Simulation summary

Q: What does r²SCAN+U+rVV10 shifted to the HSE06 gap give for InVI2F (space group P4/mmm)?
A: The static index of refraction (electronic only) is 2.50, the high-frequency dielectric constant is 6.27, the n(589 nm) is 2.81, the birefringence in the long-wavelength limit is 0.122, the Δn(589 nm) is 0.089 and the direct absorption edge (α = 1 μm⁻¹) is 1.98 eV.

Task: estimate the HSE06 hybrid DFT result for interstitial Nb in ferroelectric LiNbO3 (space group R3c) (remark: further charges may be stable).
Answer: ZPL (h⁺ capture at q = +4) 3.58 eV, lattice reorganization energy λ (h⁺ capture, initial q = +4) 0.99 eV, mean energy of the phonons coupled to hole capture by a centre of charge +4 75 meV, lower limit of the Huang-Rhys parameter for hole capture at q = +4 13.2, classical nonradiative hole-trapping barrier (defect charge +4 before capture) 1.70 eV and free-to-bound emission peak (radiative hole capture, initial q = +4) 2.59 eV

Q: What does r²SCAN with HSE06 band edges give for a crystalline Ti3Hf/a-ZrO2 stack, with 7 O/nm² at the interface (remark: a learned potential made the glass; doubtful)?
A: The hole barrier height is 4.328 eV.

Q: What does r²SCAN+rVV10 give for the (001) surface plane of Tl2CeP2S7 (space group P21/c, monoclinic) (outermost layer TlS, subsurface P)?
A: The magnetization integrated within the sphere around each topmost Ce atom is 0.97 Bohr magnetons.

Q: What does r2SCAN meta-GGA give for ordered Sr0.5Ca0.5AuGa (space group P-3m1, trigonal) (uniaxial strain ∥ [1-100]: +0.75%)?
A: The cell parameter a is 4.597 Å, the lattice parameter c is 7.651 Å, the ρ is 7.879 g/cm3, the nearest-neighbor distance averaged over all atoms is 2.850 Å, the shortest bond length from Au to its first coordination sphere is 2.642 Å and the first-shell Au bond distance (max.) is 2.659 Å.

Q: What does DFT-LDA give for BiSe2 (space group Ibam)?
A: The mean density of states in a window of roughly ±0.4 eV centred on E_F is 0.290 states/eV per atom.

Q: What does r2SCAN meta-GGA give for Ti2W3Si4 (space group P21/c, monoclinic)?
A: The DOS at E_F with SOC is 0.58 per eV per atom and the atomization energy per atom with SOC is 6.04 eV per atom.

Task: estimate the r2SCAN meta-GGA result for La3Pd4Si4 (space group Immm).
Answer: lanthanum 5d density of states at the Fermi energy per eV per lanthanum atom 0.96, lanthanum 4f density of states at the Fermi energy per eV per lanthanum atom 0.091, palladium 4d density of states at the Fermi energy per eV per palladium atom 0.30 and silicon 3p density of states at the Fermi energy per eV per silicon atom 0.61